Sn2Ge3Se5 (space group C2/m) by rev-vdW-DF2 → unit cell volume (20 atoms) 506.1 Å³